Calculated properties

Zr3Mn2Al6 (Pmmn) by DFT (r2SCAN) => mean Bader basin volume (Zr) 16.5 Å³, mean Bader basin volume (Mn) 17.4 Å³, mean Bader basin volume (Al) 17.7 Å³
BaGa2 (Imma) by DFT (r2SCAN) => mean Bader basin volume (Ba) 27.3 Å³, mean Bader basin volume (Ga) 25.1 Å³
AlP2RbSe7 (C2, no. 5) by r²SCAN+rVV10 => mean Bader basin volume (Rb) 29.8 Å³, mean Bader basin volume (Al) 5.6 Å³, mean Bader basin volume (P) 15.1 Å³, mean Bader basin volume (Se) 34.0 Å³
Fe6MgSn6 (P6/mmm, no. 191) by DFT (r2SCAN) => mean Bader basin volume (Mg) 6.5 Å³, mean Bader basin volume (Fe) 13.6 Å³, mean Bader basin volume (Sn) 22.5 Å³